| compound | space group | method | result |
|---|---|---|---|
| TaNb3 | P4/nmm | r2SCAN meta-GGA | volume of the unit cell 144.2 Å³; number of formula units Z 2 |
| ThCr2Si2-type SrRh2As2 | - | r2SCAN meta-GGA | unit cell volume 199.5 Å³; number of atoms in the cell 10 |
| Ti3Fe4Ge4 | Immm | r2SCAN meta-GGA | conventional cell volume 316.6 Å³; number of formula units Z 2 |
| nevskite (BiSe) | P-3m1 | r2SCAN+D4 | volume of the unit cell 361.8 Å³; number of formula units Z 6; volume per atom 30.15 Å³ |
| MgSiN2 | P-6m2 | PBE+D3(BJ) | volume of the conventional unit cell 51.57 Å³; number of atoms in the cell 4; volume per atom 12.89 Å³ |
| D03 Fe3Ga | Fm-3m | r2SCAN meta-GGA | volume of the conventional unit cell 194.6 Å³; number of atoms in the cell 16 |
| LaRh2NiB | P4/mmm | DFT (PBEsol) | unit cell volume (5 atoms) 72.40 Å³ |
| HfPdMn | I4mm | HSE06 hybrid DFT | cell volume V (Z = 2) 105.2 Å³; volume per atom 17.53 Å³ |
| PbMgSeTe | P4mm | r2SCAN meta-GGA | cell volume V (8 atoms) 231.2 Å³ |
| HfZrCSe | R3m | GAM | volume of the unit cell (hexagonal axes, 12 atoms) 194.4 Å³ |
| Zr4TiO10 | R-3m | DFT (PBEsol) | conventional cell volume (hexagonal axes) 471.7 Å³; number of formula units Z 3 |
| TbCuGe | P63mc | r2SCAN meta-GGA | cell volume 114.2 Å³; number of formula units Z 2 |